First-principles data

According to GGA-PBEsol, VCr<sub>3</sub> in No. 225 has a unit-cell volume of 184.1 Å³, a number of formula units Z of 4 and a volume per atom of 11.50 Å³.
According to r²SCAN, TiVSi<sub>4</sub> in No. 22 has a volume of the unit cell of 317.3 Å³ and a number of atoms in the cell of 24.
At the r²SCAN level, MoNi<sub>2</sub>B<sub>4</sub> in No. 71 shows a volume of the conventional unit cell of 116.6 Å³ and a number of atoms in the cell of 14.
According to PET-OMat-S (machine-learned potential), Ta<sub>2</sub>Zr<sub>3</sub>VN<sub>6</sub> in No. 187 has a unit cell volume (Z = 1) of 132.8 Å³.
According to PET-OMat-S (machine-learned potential), AlSb in No. 59 has a volume of the unit cell of 94.21 Å³ and a number of formula units Z of 2.
According to r²SCAN, PdPt5Ge3 in Amm2 has a conventional cell volume (Z = 2) of 278.0 Å³.
At the r²SCAN level, Mg<sub>4</sub>GaSn<sub>2</sub> in No. 1 shows a cell volume (Z = 2) of 324.0 Å³.
According to r²SCAN, Fe<sub>3</sub>Co<sub>4</sub>Al in No. 127 has a unit cell volume (Z = 4) of 366.4 Å³.